Computed values

| crystal | space group | functional | volume [Å³ per atom] |
|---|---|---|---|
| Cs2LiGeBr5 | Cmc21 | r2SCAN+rVV10 | 34.5 |